Simulation summary

## Ni4YAs2 [P42/mnm]
r²SCAN results
magnetic moment: 0.00 μB per formula unit

## MgV2O6 [P-1]
r2SCAN+U results
magnetic moment per formula unit: 0.00 μB

## PdDy2BaO5 [P4/mbm]
HSE results
remark: 4f moments left out
net magnetic moment: 0.00 μB/formula unit

## trilithium vanadate [I-42m]
r2SCANh results
total spin moment: 0.00 μB per formula unit

## Ni2Zn [P2/m]
r²SCAN results
net magnetic moment per formula unit: 0.64 μB

## CoTi2O5 [Cmcm]
r2SCAN+U results
magnetic moment: 0.00 μB/formula unit

## NiFe2As [I4/mmm]
GGA-PBEsol results
remark: another spin order may be lower
net moment: 5.11 μB/formula unit

## SnLa2Sb2Te2Se [P4/nmm]
r2SCAN+rVV10 results
magnetic moment: 0.00 μB per formula unit

## K5CuO4 [P212121]
r2SCAN+U results
magnetic moment: 0.00 μB/formula unit

## CuLa2KS6 [C2/c]
r2SCAN+rVV10 results
net moment: 0.00 μB/formula unit

## WAlO5 [C2/c]
r2SCAN+U results
total spin moment per formula unit: 0.00 μB

## Co4Mn2TaHfSb4 [I-4]
r²SCAN results
total magnetic moment: 7.00 μB per formula unit

## vacancy-ordered double perovskite HfRb2Br6
r2SCAN+rVV10 results
magnetic moment: 0.00 μB per formula unit

## Co2IrW [Cmcm]
HSE results
remark: other calculations of this phase find no net moment
magnetic moment: 2.17 μB/formula unit

## GeMoTe3 [R-3]
TM results
remark: another spin order may be lower
total magnetic moment per formula unit: 2.62 μB

## NbTiVS6 [R3]
TASK results
remark: another spin order may be lower
net moment per formula unit: 2.00 μB

## MnHfSb2 [P-3m1]
HSE12 results
magnetic moment per formula unit: 4.31 μB

## KFeOHF3 [Pnma]
r²SCAN results
net magnetic moment: 0.00 μB/formula unit

## PtBi2I2 [I4/m]
r2SCAN+rVV10 results
total spin moment: 0.00 μB/formula unit

## Y2OS2 [P21/c]
r2SCAN+D4 results
net moment: 0.00 μB per formula unit

## Sn3Al3Fe4Mn2 [Imm2]
AM05 results
remark: another spin order may be lower
magnetic moment: 11.73 μB per formula unit

## C15H24CrN3 [R3]
r2SCAN+rVV10 results
magnetic moment: 3.00 μB/formula unit

## Al4Co2Fe3W [R-3m]
r²SCAN results
magnetic moment: 0.00 μB per formula unit

## dirubidium peroxide [P42/mnm]
r²SCAN results
net moment: 0.00 μB per formula unit

## Pt6MnMg5 [Immm]
r2SCAN+rVV10 results
remark: not the ground state
magnetic moment: 4.56 μB per formula unit

## CuSi4O8N2Cl [P21/m]
r2SCAN+rVV10 results
net magnetic moment: 0.00 μB/formula unit

## L12 PtFe3 [Pm-3m]
r²SCAN results
total spin moment per formula unit: 9.27 μB

## NaCu3O4 [Pm-3n]
r²SCAN results
remark: the magnetic order is undecided
net moment per formula unit: 0.00 μB

## Al13Co15 [R-3]
r²SCAN results
remark: the magnetic order is undecided
total magnetic moment per formula unit: 0.00 μB

## CeS2Cl5 [P1]
r2SCAN+rVV10 results
net magnetic moment per formula unit: 1.00 μB

## Mn3Ge2 [R-3m]
LDA results
remark: other calculations of this phase find no net moment
magnetic moment: 5.01 μB/formula unit

## PaK2Si3O9 [P63/m]
r²SCAN results
total magnetic moment: 0.00 μB per formula unit